Simulation summary

Q: What does r2SCAN+D3(BJ)-ATM give for monoclinic Mg2Cd2CaZnS6 (Cm)?
A: The cell volume (Z = 2) is 575.6 Å³.